1. fcc copper: HSE12 density of states within about 0.2 eV of the Fermi level 0.208 states/eV per atom, mean Fermi velocity 15.59 10⁵ m/s
2. Ca6AgZn (I4/mmm): r²SCAN colour CIELAB (L*) 88, colour CIELAB (a*) -2, colour CIELAB (b*) 21, colour CIELAB (C*) 21
3. rhombohedral NiB4 (R-3m): r²SCAN formation energy -0.03 eV/atom
4. tetragonal CuPS3 (P4_2/mnm): r²SCAN strongest infrared line 472 cm-1, strongest infrared line's intensity 932 km/mol, total infrared intensity 1890 km/mol, highest polar longitudinal frequency 591 cm-1
5. film of YRh2(111) on SrAgP(0001), fit 2: r2SCAN+rVV10 (remark: this method failed a lab check: work of separation) work of separation 2.49 J/m²
6. orthorhombic TiRuNi3Co3 (Amm2): PBEsol+SOC density of states within about 0.2 eV of the Fermi level 1.326 states/eV per atom, largest spin moment on one atom 1.499 μB, largest orbital moment on one atom, in size 0.092 μB
7. La2CoNi3 (R-3m): r²SCAN states at the Fermi level 0.68 per eV per atom
8. P-6m2 LiPd(10-11) on P-3m1 MgI2(0001): r2SCAN+rVV10 shortest distance across 2.85 Å, interface dipole 0.73 eV
9. orthorhombic Mn2FeSn3 (Cmmm): r²SCAN (remark: doubtful) formation energy -0.02 eV/atom
10. enargite-type Cu3SbS4, substitutional silicon on the antimony site (Si_Sb), growth conditions most conducive to defect formation: r2SCAN with HSE06 band edges (remark: further charges may be stable) formation energy with Fermi level at valence band top (charge -1) 0.35 eV
11. orthorhombic SrY2S4 (Pnma): r²SCAN rms displacement along one axis at 298 K (Sr) 0.101 Å, rms displacement along one axis at 298 K (Y) 0.086 Å, rms displacement along one axis at 298 K (S) 0.092 Å
12. orthorhombic Ba2Sb2O5 (Pnma): r²SCAN electron mass (along c) 0.25 m_e, electron mass (along b) 3.8 m_e, electron mass (along a) 12 m_e
13. cubic MgAlF6 (Fm-3m): r²SCAN rms displacement along one axis at 0 K (Mg) 0.052 Å, rms displacement along one axis at 0 K (Al) 0.048 Å, rms displacement along one axis at 0 K (F) 0.070 Å
14. tetragonal Au5Zn4Bi (P4/mmm): r²SCAN states at the Fermi level per eV per atom of its element (Au 5d) 0.053, states at the Fermi level per eV per atom of its element (Zn 3d) 0.005, states at the Fermi level per eV per atom of its element (Bi 6s) 0.025, states at the Fermi level per eV per atom of its element (Bi 6p) 0.35
15. I4/mcm Zr2Si(101) on P63/mmc Ti2GaC(0001): r2SCAN+rVV10 work of separation 3.56 J/m², shortest distance across 2.59 Å, contact potential -1.52 eV
16. trigonal Ba6NiAg (P-31c): r²SCAN magnetisation 0.001 T, spin polarisation at Fermi level -3 %
17. CaZn2As2 (P-3m1): r²SCAN band edge's slope at 300 K (valence edge at a fixed lattice) 0.00 meV/K, band edge's zero point shift (valence edge at a fixed lattice) 10 meV, band edge's shift at 300 K (valence edge at a fixed lattice) 10 meV
18. Ru7IrNi2 (P3m1): PBEsol density of states within about 0.2 eV of the Fermi level 0.949 states/eV per atom
19. cubic Mo6AlSn (Pm-3): r²SCAN states at the Fermi level 0.55 per eV per atom
20. cubic K4CuMg3F12 (Im-3m): r²SCAN electron density of states mass 13 m_e, effective density of conduction states at 300 K 1.2e+21 per cm³, distance to the next conduction band of its spin 4.19 eV, distance to the conduction bottom of the other spin 4.17 eV, hole density of states mass 17 m_e, effective density of valence states at 300 K 1.8e+21 per cm³
21. orthorhombic Ca4MgSi2N6 (Fddd), substitutional vanadium on the magnesium site: r2SCAN with HSE06 band edges zero phonon line (hole capture at charge 0) 1.91 eV, relaxation energy (hole capture at charge 0) 0.99 eV, mean phonon energy (hole capture at charge 0) 59 meV, lower bound on the Huang Rhys factor (hole capture at charge 0) 16.7, classical barrier to nonradiative capture (hole capture at charge 0) 0.21 eV, emission peak if radiative (hole capture at charge 0) 0.92 eV
22. tetragonal Zn2GeSiP4 (I-4), substitutional lithium on the zinc site (Li_Zn), Wyckoff position 2c at (0, 0.5, 0.25), growth conditions giving the defect its lowest formation energy: r2SCAN with HSE06 band edges formation energy with Fermi level at valence band top (charge 0) 1.33 eV, formation energy with Fermi level at valence band top (charge -1) 1.36 eV
23. trigonal Mg3Nb6O11 (P-3m1), substitutional germanium on the magnesium site (Ge_Mg) (6-fold site), substituted fraction x = 1/6: PET-OMAD-S+D3(BJ) (machine-learned potential) substitution energy 4.63 eV
24. orthorhombic TcP3 (Pnma): r²SCAN band gap's slope at 300 K (by vibrations at a fixed lattice) -0.25 meV/K, band gap's zero point shift (by vibrations at a fixed lattice) -66 meV, band gap's shift at 300 K (by vibrations at a fixed lattice) -108 meV